Computed values

r²SCAN gives Ti2O [Cmcm] a formation enthalpy of -1.94 eV atom⁻¹. r²SCAN predicts that Zr₃V₄Fe₂ [P1̄, #2] has a formation enthalpy of -0.07 eV atom⁻¹. r2SCAN+rVV10 predicts that C₁₆H₁₃N₃O₆S [P1̄, #2] has a formation enthalpy of -0.23 eV atom⁻¹. HSE06 gives La₂GeCN₄F₂ [C2/m, #12] (remark: doubtful: it includes the strain energy of another functional's geometry) a formation enthalpy of -1.43 eV atom⁻¹. r²SCAN predicts that ThTiGe₃ [P6₃/mmc, #194] has a formation enthalpy of -0.69 eV atom⁻¹. r²SCAN gives Ti₄WZn₃ [P4/mmm, #123] a formation enthalpy of -0.19 eV atom⁻¹. BEEF-vdW gives VHf2Se6 [P-31m] a formation enthalpy of -1.06 eV atom⁻¹. BEEF-vdW predicts that Zr₃Ti₃Sn₂P [P6̄2m, #189] has a formation enthalpy of -0.71 eV atom⁻¹.